Computed values

Task: estimate the r²SCAN with independent particles and r²SCAN's gap, at long wavelengths result for phenacite-type zinc orthogermanate (gap: own, wavelength: 589, thickness: 500).
Answer: long-wave refractive index by independent particles 1.83 and long-wave birefringence by independent particles 0.027
In experiments on it, the refractive index is 1.769 (hexagonal, at 589 nm, in the basal plane).